formula & symmetry & method & result \\
\hline
Hf7SiO16 & Pc & DFT (r2SCAN) & cell volume V (Z = 2) 542.9 Å³ \\
NaBi2 & Fd-3m & DFT (LDA) & unit cell volume 780.7 Å³; number of atoms in the cell 24; volume per atom 32.53 Å³ \\
PbTiSe$_{3}$ & Amm2 & MACE-MPA-0 (machine-learned potential) & volume of the unit cell (10 atoms) 275.6 Å³; volume per atom 27.56 Å³ \\
Pb$_{2}$CdSnSe$_{4}$ & P2/m & r²SCAN+rVV10 & unit cell volume 213.9 Å³; number of atoms in the cell 8 \\
Mo2Mn3Co & R-3m & DFT (PBEsol) & volume of the conventional unit cell (hexagonal axes) 213.5 Å³; number of atoms in the cell 18; volume per atom 11.86 Å³ \\
Pd$_{2}$CuAl$_{3}$ & P4/mmm & DFT (PBEsol) & unit cell volume 82.59 Å³; number of atoms in the cell 6 \\
La$_{2}$Y$_{2}$In$_{2}$O & I4/mmm & HISS & volume of the conventional unit cell (Z = 2) 385.0 Å³ \\
Sc2S3 & P-1 & DFT (r2SCAN) & unit cell volume 429.8 Å³; number of formula units Z 4 \\
Nb$_{3}$W$_{5}$ & Cmmm & DFT (r2SCAN) & unit-cell volume (16 atoms) 264.9 Å³ \\
Fe$_{3}$Pd$_{2}$Ni & Imma & PET-OMat-S (machine-learned potential) & unit-cell volume 310.8 Å³; number of atoms in the cell 24 \\
MgAg$_{2}$In & Fm$\bar{3}$m & DFT (LDA) & unit cell volume 281.9 Å³; number of formula units Z 4; volume per atom 17.62 Å³ \\
WSi & Cmmm & DFT (PBEsol) & unit cell volume (Z = 2) 56.96 Å³ \\